DFT results

GGA-PBEsol run on LaTiAl2O6 in P-3m1 finished: conventional cell volume (Z = 1) = 115.1 Å³
rVV10 run on CdSn₂S₃ in Imm2 finished: conventional cell volume = 301.5 Å³, number of formula units Z = 2
SevenNet-0 (machine-learned potential) run on B2 ScCd finished: conventional cell volume = 44.59 Å³, number of atoms in the cell = 2, volume per atom = 22.30 Å³
r2SCAN+rVV10 run on CdTe₃ in P3̄m1 finished: conventional cell volume (Z = 2) = 269.9 Å³
r2SCAN+rVV10 run on BiSb₂Se₅ in P2₁/m finished: conventional cell volume (Z = 4) = 912.3 Å³
r2SCAN+rVV10 run on In₃SbS₂ in Pmn2₁ finished: conventional cell volume = 294.5 Å³, number of formula units Z = 2
GGA-PBEsol run on MnB in I41/amd finished: conventional cell volume = 128.1 Å³, number of atoms in the cell = 16
r²SCAN run on Sr3Pr4O9 in P-3m1 finished: conventional cell volume = 265.8 Å³, number of formula units Z = 1
GGA-PBEsol run on ZnCd₅Se₃Te₂S in Pm finished: conventional cell volume (12 atoms) = 342.1 Å³, volume per atom = 28.51 Å³
r²SCAN run on Fr₂Si₄O₉ in C2/m finished: conventional cell volume = 1077 Å³, number of formula units Z = 4
r²SCAN run on CoNi₂Ga₃ in P4/mmm finished: conventional cell volume = 70.73 Å³, number of formula units Z = 1, volume per atom = 11.79 Å³
PET-OMat-S (machine-learned potential) run on In₃Sn in I4/mmm finished: conventional cell volume (Z = 2) = 221.2 Å³
r²SCAN run on HfZr2O in C2221 finished: conventional cell volume (Z = 4) = 282.9 Å³, volume per atom = 17.68 Å³
MACE-MPA-0 (machine-learned potential) run on NaLiRu₂Se₆ in C2 finished: conventional cell volume = 429.5 Å³, number of formula units Z = 2
GGA-PBE run on Pd₃Ni₃Mg₂N₂ in P4mm finished: conventional cell volume (10 atoms) = 128.9 Å³
MACE-MPA-0+D3(BJ) (machine-learned potential) run on 3R-WS₂ in R3m finished: conventional cell volume (hexagonal axes) = 159.1 Å³, number of formula units Z = 3, volume per atom = 17.67 Å³